Calculated properties

Task: estimate the r²SCAN+rVV10 result for SnMgSe<sub>2</sub> in Pmmn, No. 59.
Answer: conventional cell volume (8 atoms) 225.6 Å³